DFT results

Task: estimate the GW (G₀W₀@r2SCAN) result for orthorhombic Li3Zr2TiRh3Sn2Ge (space group Imm2) (start: r²SCAN).
Answer: calculated band gap 1.56 eV

Task: estimate the r²SCAN result for tetragonal MnFe6Ni7 (space group P4/mmm).
Answer: density of states within about 0.4 eV of the Fermi level 0.576 states/eV per atom, spin polarisation near the Fermi level -47.23 % and largest spin moment on one atom 3.427 μB

Q: What does r²SCAN give for monoclinic Ag2Ge2Sb2Se5S (space group Pc) (remark: with spin-orbit coupling)?
A: The energy above competing phases is 41 meV/atom.

Task: estimate the r2SCAN+rVV10 result for monoclinic MnNiP4 (space group P2/m) (remark: doubtful: it includes the strain energy of another functional's geometry).
Answer: formation energy -0.46 eV per atom

Q: What does r²SCAN give for tetragonal AgGaSiS4 (space group I-4)?
A: The largest Pockels coefficient is 4.13 pm/V, the largest n3r is 52.5 pm/V and the largest n3r over the permittivity along the field is 6.44 pm/V.

Q: What does r2SCAN+rVV10 give for tetragonal PbTe3 (space group I4/mmm)?
A: The states at the Fermi level per eV per atom of its element (Pb 6s) is 0.028, the states at the Fermi level per eV per atom of its element (Pb 6p) is 0.21, the states at the Fermi level per eV per atom of its element (Te 5s) is 0.025 and the states at the Fermi level per eV per atom of its element (Te 5p) is 0.42.

Q: What does r2SCAN + spin-orbit coupling give for holes in CaSeO4 (space group Cmce)?
A: The Seebeck coefficient at 600 K (doping 1e+18 per cm³) is 794 μV/K, the Seebeck coefficient at 600 K (doping 1e+19 per cm³) is 596 μV/K, the Seebeck coefficient at 600 K (doping 1e+20 per cm³) is 398 μV/K and the Seebeck coefficient at 600 K (doping 1e+21 per cm³) is 207 μV/K.

Task: estimate the r2SCAN with HSE06 band edges result for Y-site La in orthorhombic Y2S3 (space group Pnma) (4c site at fractional coordinates (0.19, 0.25, 0.5), growth optimized for forming this defect) (remark: further charges may be stable).
Answer: formation energy with Fermi level in mid gap 0.39 eV

Task: estimate the vdW-DF3-opt1 result for Nb3Ir (space group Pm-3n).
Answer: calculated band gap 0.00 eV
As measured, Nb3Ir (Pm-3n) has a band gap of 0 eV (A15, a metal, no gap).

Q: What does r2SCAN+rVV10 shifted to the HSE06 gap give for orthorhombic SrYCuTeSe2 (space group Cmcm)?
A: The calculated onset above band gap is 0.93 eV, the onset of direct absorption at 10 per μm is 3.21 eV, the direct absorption at 589 nm is 0.45 per μm and the efficiency of an ideal solar cell 0.5 μm thick by direct absorption is 12.3 %.

Q: What does r2SCAN+rVV10 give for ZrGe (110) grown on NdPt2 (110), coincidence cell 4?
A: The work of separation is 2.73 J/m², the shortest distance across is 2.41 Å and the contact potential is 0.158 eV.

Q: What does r2SCAN with HSE06 band edges give for Zr on Sm's site in BaSm2PtO5 (space group P4/mbm) (in the growth that favours it most)?
A: The formation energy with Fermi level at valence band top (charge +1) is 0.28 eV, the formation energy with Fermi level at valence band top (charge 0) is 2.90 eV, the formation energy with Fermi level at valence band top (charge -1) is 6.62 eV, the formation energy with Fermi level at valence band top (charge -2) is 9.94 eV and the formation energy with Fermi level at valence band top (charge -3) is 13.26 eV.

Q: What does PBEsol give for the (001) surface of ScTiNi (space group Pnma) (3.7 Å film)?
A: The surface energy is 1.77 J/m².

Q: What does r²SCAN give for monoclinic Sc4SiPTe2 (space group P2/m)?
A: The interband ε2 (3 eV) is 11 and the interband ε2 (5 eV) is 8.3.

Q: What does r²SCAN give for triclinic Ca2AgF6 (space group P-1)?
A: The energy above hull is 39 meV/atom, the cohesive energy is 4.61 eV/atom and the density is 4.10 g/cm³.

Q: What does r2SCAN and r2SCAN+rVV10 give for tetragonal CdIn2Se4 (space group I-42m)?
A: The largest Pockels coefficient is 4.69 pm/V, the largest n3r is 83.1 pm/V and the largest n3r over the permittivity along the field is 8.07 pm/V.

Task: estimate the r²SCAN result for hexagonal W4Fe3 (space group P6/mmm).
Answer: sizes of spin moments (with spin-orbit coupling, Fe) 2.23 μB

Task: estimate the GLLB-SC result for trigonal SiGe (space group P3m1).
Answer: electron effective mass 0.26 electron masses

Task: estimate the r²SCAN result for TiV2O4 (space group P-3m1).
Answer: gain of a non-collinear order over the lowest collinear one 0.0 meV per magnetic atom, gain of a non-collinear order with the crystal held 21.9 meV per magnetic atom, gain of a non-coplanar order over the lowest flat or collinear one 0.0 meV per magnetic atom, gain of the lowest order found, collinear or not, over the try's own 0.0 meV per magnetic atom, net moment per magnetic atom with spins free to turn 0.00 μB and magnetisation with spins free to turn 0.00 T

Q: What does r²SCAN give for tetragonal Li2Sc2IrPdSn2 (space group P-4m2)?
A: The interband ε2 (0.5 eV) is 20, the interband ε2 (0.75 eV) is 3.0, the interband ε2 (1 eV) is 1.0, the interband ε2 (1.25 eV) is 0.56, the interband ε2 (1.5 eV) is 1.6 and the interband ε2 (2 eV) is 9.6.

Q: What does r²SCAN give for monoclinic Sr3Zn2P4 (space group C2/m)?
A: The nearest neighbours (P–P) is 2.25 Å, the nearest neighbours (Zn–P) is 2.48 Å and the nearest neighbours (Sr–P) is 3.00 Å.

Q: What does r2SCAN+rVV10 give for InP (100) grown on GaAs (100), coincidence cell 2?
A: The shortest distance across is 2.37 Å.

Q: What does r2SCAN+rVV10 with HSE06 band edges give for the hexagonal La (0001)/Ba2MgWO6 (111) interface (remark: this method failed a lab check: a barrier's change between two metals on one substrate)?
A: The electron barrier is 0.205 eV and the hole barrier is 4.08 eV.

Task: estimate the HSE06 + spin-orbit coupling result for In3GaN4 (space group Cm).
Answer: undoped conductivity over relaxation time (best conducting, 600 K) 0.00027 ×10¹⁸ per Ω m s, undoped conductivity over relaxation time (best conducting, 900 K) 0.014 ×10¹⁸ per Ω m s, undoped conductivity over relaxation time (second, 600 K) 0.00027 ×10¹⁸ per Ω m s, undoped conductivity over relaxation time (second, 900 K) 0.014 ×10¹⁸ per Ω m s, undoped conductivity over relaxation time (third, 600 K) 0.00026 ×10¹⁸ per Ω m s and undoped conductivity over relaxation time (third, 900 K) 0.013 ×10¹⁸ per Ω m s

Q: What does r2SCAN+rVV10 give for monoclinic Mg3Si4O10(O2) (space group Cc)?
A: The exfoliation energy is 9.1 meV/Å², the exfoliation energy is 12 meV/atom, the exfoliation energy without relaxing the layer is 14.3 meV/Å², the layer ionisation energy is 7.84 eV and the layer electron affinity is 3.91 eV.

Q: What does r2SCAN+rVV10 give for Pn-3m SiC2N4(100) on Immm Na2PtO2(010)?
A: The shortest distance across is 2.37 Å.

Q: What does r2SCAN+rVV10 give for Cs2LiLaI6 (space group P-3m1)?
A: The electrons per atom (filled shells, Cs 5p) is 6.0, the band centre from the valence band top (filled shells, Cs 5p) is -7.56 eV, the electrons per atom (filled shells, La 5d) is 1.9, the electrons per atom (filled shells, La 4f) is 0.2, the band centre from the valence band top (filled shells, La 4f) is -0.73 eV and the electrons per atom (filled shells, I 5p) is 5.5.

Task: estimate the r2SCAN+rVV10 result for Co2FeSi (111) grown on Rb2PbCl6 (111).
Answer: shortest distance across 2.35 Å and interface dipole -0.881 eV

Q: What does HSE06 give for monoclinic BaNiScTe3 (space group C2/m)?
A: The sizes of the largest moments within atomic spheres (Ni) is 0.93 μB.

Q: What does r2SCAN+rVV10 give for Pm-3m ScRh3(100) on P6/mmm NdGa2(10-12)?
A: The work of separation is 3.69 J/m², the shortest distance across is 2.42 Å and the contact potential is 0.704 eV.

Q: What does HSE06 give for Hg2CrF8 (space group C2/m)?
A: The sizes of the largest moments within atomic spheres (Cr) is 1.64 μB.

Task: estimate the r2SCAN+U result for cubic MgMo2O4 (space group Fd-3m) (600 K).
Answer: median free path (heat carriers) 63 nm, median speed (heat carriers) 3.1 km/s and median lifetime (heat carriers) 17 ps